Simulation summary

Calculations on TiK₂P₂ (Ibam) with r2SCAN+rVV10 yield a bulk over shear modulus of 2.67, a longitudinal sound speed of 4.47 km/s, a transverse sound speed of 2.23 km/s, a mean sound speed of 2.50 km/s, a Debye temperature of 243 K and a minimum lattice thermal conductivity of 0.53 W/(m K).
With r2SCAN+U, we obtain for CrSe₃O₈H (P2₁/c) a quadrupole coupling size (H) of 0.195 MHz and a highest NQR line (H) of 0.155 MHz.